Computed values

La3Au2Sb3 (P63/mmc)
functional: r²SCAN+rVV10
bulk modulus K: 70 GPa

ordered Zn₀.₂Cd₀.₈S₀.₂Se₀.₈ (Imm2)
functional: hybrid DFT (HSE06)
computed minimum direct band gap: 1.658 eV